DFT results

Q: What does HSE06 hybrid DFT give for intermetallic AuZnBi (Cmcm)?
A: The computed band gap is 0.00 eV.

When InGaO3 (β-Ga2O3 type, C2/m) is measured, the band gap is 3.3 eV (approximate).
Task: estimate the DFT-LDA result for indium gallium oxide (InGaO$_3$) (Cmc2$_1$).
Answer: computed band gap 1.54 eV

Q: What does r2SCAN meta-GGA give for rubidium cadmium gallium fluoride (RbCdGaF$_6$) (Imma)?
A: The computed band gap is 4.97 eV.

Q: What does HSE06 hybrid DFT give for C$_8$N$_2$F$_4$ (P2$_1$2$_1$2$_1$)?
A: The computed band gap is 4.21 eV.

Q: What does HSE06 hybrid DFT give for zinc gallium indium oxide (Zn$_2$Ga$_3$InO$_8$) (R$\bar{3}$m)?
A: The computed band gap is 3.80 eV.

Task: estimate the HSE06 hybrid DFT result for tantalum cobalt nickel silicide (TaCoNiSi$_3$) (R3m).
Answer: computed band gap 0.15 eV

Q: What does r2SCAN meta-GGA give for titanium aluminum phosphide (Ti$_3$AlP) (Cmcm)?
A: The computed band gap is 0.00 eV.

Task: estimate the HSE06+D3 result for silicon(IV) sulfide (P2$_1$/c).
Answer: computed band gap 4.20 eV

Task: estimate the r2SCAN meta-GGA result for Zr$_3$GeC$_2$ (P6$_3$/mmc).
Answer: computed band gap 0.00 eV

Q: What does optB88-vdW give for InAl3N2Sb2 (Cm)?
A: The computed band gap is 0.00 eV.

Task: estimate the HSE06 hybrid DFT result for K2ZrBr5Cl (I4mm) (on the lattice of Rb2ZrBr5Cl).
Answer: computed band gap 3.94 eV

Task: estimate the HSE03 result for Ca2Pd6B (Fm-3m).
Answer: computed band gap 0.00 eV

Q: What does HSE06 hybrid DFT give for Mg4ZnO5 (C2/m)?
A: The computed band gap is 5.41 eV.

Task: estimate the GW (G₀W₀@HSE06) result for Cs$_2$HfI$_3$Cl$_3$ (Fmm2).
Answer: computed band gap 4.82 eV

Task: estimate the HSE06 hybrid DFT result for C13H11ClO3 (P21).
Answer: computed band gap 3.15 eV

Q: What does HSE06 hybrid DFT give for KVO2(SeO4)·3H2O (P21)?
A: The computed band gap is 4.60 eV.